## ZrRuRhAl [F-43m]
DFT-r2SCAN results
electrons per atom (filled shells, Al 3p): 2.2
band centre from the Fermi level (filled shells, Al 3p): -3.56 eV